Calculated properties

Q: What does r2SCAN+U+rVV10 give for ZrVCl6 (P-31c)?
A: The spacing between the uppermost valence band and the next one of like spin is 0.00 eV.

Task: estimate the r2SCAN result for monoclinic Ta4Ge (C2, monoclinic).
Answer: average volume per atom 17.6 Å³/atom

Task: estimate the EV93 result for Ba2LaNbO6 (C2/m).
Answer: mean electronic dielectric constant ε_∞ 4.703 and n_avg (long-wavelength limit, mean over directions) 2.169

Task: estimate the r2SCAN + spin-orbit coupling result for tetragonal Ba2Sr2P2O (I4/mmm, tetragonal) (remark: The undoped crystal's own electrons and holes change the coefficient by 10 μV/K or more up to 10¹⁸ per cm³ at 900 K, and the second set's often at heavier doping and lower temperature too. Those values hang on the gap, and on giving electrons and holes the same relaxation time. r2SCAN usually makes a gap too narrow. HSE06 gives these bands a gap of 1.19 eV).
Answer: ratio of a-axis electrical conductivity to relaxation time at 600 K without doping 0.0011 ×10¹⁸ per Ω m s, ratio of a-axis electrical conductivity to relaxation time at 900 K without doping 0.037 ×10¹⁸ per Ω m s, undoped electrical conductivity over relaxation time along the c axis at 600 K 0.00024 ×10¹⁸ per Ω m s and undoped electrical conductivity over relaxation time along the c axis at 900 K 0.0079 ×10¹⁸ per Ω m s

Task: estimate the r2SCAN + spin-orbit coupling result for electrons in Al2Mo3O12 (Pbcn) (remark: The electrons are so heavy that they may hop rather than move in bands, which the calculation assumes).
Answer: maximum PF/τ at 600 K 5.7 ×10¹⁰ W/(m K² s) and maximum PF/τ at 900 K 5.6 ×10¹⁰ W/(m K² s)

Q: What does r2SCAN give for orthorhombic Y4Ni3Ge8 (Pmm2, orthorhombic)?
A: The real dielectric function ε_1(633 nm) is 3.4 and the imaginary part of the dielectric function at 633 nm is 19.

Q: What does r2SCAN+rVV10 give for monoclinic Rb3Pa2UAs6 (C2/m, monoclinic)?
A: The effective mass of electrons is 16.00 m_e.

Q: What does PBE0 give for calcium substituting for yttrium complexed with fluorine substituting for oxygen in bixbyite Y2O3?
A: The E_b for Ca(Y)^{0} + F(O)^{+1} ⇌ (Ca(Y)–F(O))^{+1} (energy released on pairing) is 0.30 eV and the E_b for Ca(Y)^{-1} + F(O)^{+1} ⇌ (Ca(Y)–F(O))^{0} (energy released on pairing) is 0.55 eV.

Task: estimate the r2SCAN result for orthorhombic PrV2O6(IO3) (Pbcm, orthorhombic) (at 600 kelvin).
Answer: phonon thermal conductivity along the a axis 1.1 W/m-K, κ_L along b 0.91 W/m-K and lattice thermal conductivity along the c axis 2.0 W/m-K

Task: estimate the r2SCAN+rVV10 result for the Pd3B(010)/AlN(11-20) interface (remark: this method failed a lab check: work of separation).
Answer: ideal work of separation 2.20 J/m2

Task: estimate the PBEsol result for a (11-20) slab of rhombohedral IrCo2Ag (R-3m, rhombohedral) (film 5.3 angstroms in thickness).
Answer: surface energy σ 2.22 J/m2

Task: estimate the r2SCAN result for trigonal Sr6Pd2Zn (P-31m, trigonal).
Answer: heat of formation -0.31 eV/atom

Q: What does r2SCAN+rVV10 give for orthorhombic RbSb (P212121, orthorhombic)?
A: The Rb 4p orbital occupancy per atom is 6.0, the band center ε_4p − E_VBM of occupied Rb states is -12.15 eV, the Sb 5s orbital occupancy per atom is 1.7, the band center ε_5s − E_VBM of occupied Sb states is -8.67 eV, the Sb 5p orbital occupancy per atom is 3.9 and the band center ε_5p − E_VBM of occupied Sb states is -1.82 eV.

Q: What does r2SCAN give for rhombohedral Pt2CuAg (R-3m, rhombohedral)?
A: The ħω_p is 7.06 eV, the RMS Fermi velocity is 8.62 ×10⁵ m/s, the product of resistivity and mean free path is 8.65 ×10⁻¹⁶ Ω m², the lowest Drude plasma frequency is 5.06 eV, the highest plasma frequency ω_p in any direction is 7.88 eV and the product of resistivity and electron mean free path along the most favourable axis is 7.03 ×10⁻¹⁶ Ω m².

Q: What does r2SCAN give for orthorhombic YMnAlS4 (Imma, orthorhombic)?
A: The high-frequency edge of the phonon DOS is 444 cm⁻¹, the highest zone-centre LO frequency is 438 cm⁻¹, the average phonon frequency ⟨ω⟩ is 216 cm⁻¹, the Debye temperature from the first moment of the phonon density of states is 414 K, the maximum phonon gap is 50 cm⁻¹ and the zero-point energy (ZPE) is 40.1 meV/atom.

Q: What does r2SCAN+rVV10 give for monoclinic Rb2PuSnSe4 (P2/m, monoclinic)?
A: The absolute value of the spin moment μ_S at the Pu site (SOC included) is 4.18 Bohr magnetons.

Q: What does HSE06 give for Bi14O16(SO2)(SO4)4 (C2)?
A: The computed min. direct gap is 1.96 eV.

Q: What does r2SCAN give for a (103) slab of ThCr2Si2-type BaRu2As2 (outermost layer Ru, subsurface As)?
A: The surface energy σ is 1.15 J/m2.

Task: estimate the r2SCAN result for LaFeCoAs2 (I-4m2).
Answer: N(E_F) 0.48 per eV per atom

Q: What does r2SCANh give for orthorhombic Cs2ZnSn3Se8 (P212121, orthorhombic)?
A: The heat of formation is -0.83 eV/atom.

Q: What does r2SCAN give for rhombohedral LaNi2Ge (R-3m, rhombohedral)?
A: The orbital-resolved DOS at E_F for La 5d (eV⁻¹ per La atom) is 0.67, the orbital-resolved DOS at E_F for La 4f (eV⁻¹ per La atom) is 0.062, the orbital-resolved DOS at E_F for Ni 3d (eV⁻¹ per Ni atom) is 0.52, the orbital-resolved DOS at E_F for Ge 4s (eV⁻¹ per Ge atom) is 0.018 and the orbital-resolved DOS at E_F for Ge 4p (eV⁻¹ per Ge atom) is 0.38.

Task: estimate the r2SCAN+U result for trigonal RbCrMo2O8 (P-3m1, trigonal).
Answer: density 3.67 g/cm3

Q: What does r2SCAN+rVV10 give for a (101) slab of monoclinic Sc4Te4Se (C2/m, monoclinic) (outermost layer Sc4Te4Se, subsurface Sc4Te4Se)?
A: The Δz of surface Se (positive away from the slab center) is 0.04 angstrom.

Q: What does r2SCAN give for cubic TiAuIn (F-43m, cubic)?
A: The linear pressure coefficient of E_g is 5.5 meV/GPa, the computed band-gap deformation potential dE_g/d ln V is -0.64 eV, the computed direct band gap deformation potential ∂E_g,dir/∂ln V is -1.28 eV and the hydrostatic bulk modulus is 118 GPa.